Computed values

Crystal & Symmetry & Case & Theory & Remark & Barrier to splitting adsorbed CH4 in r2SCAN [eV] & Barrier to splitting gaseous CH4 in r2SCAN [eV] & Energy of CH4's fragments side by side in r2SCAN [eV] & Transition-state energy for splitting CH4 in r2SCAN [eV] \\
\hline
PuTl7 & Fm-3m & (111) surface & DFT-r2SCAN & on the PuTl3 side of (111), C next to Pu, H to Pu and Tl & 1.55 & 1.317 & 0.93 & 1.32 \\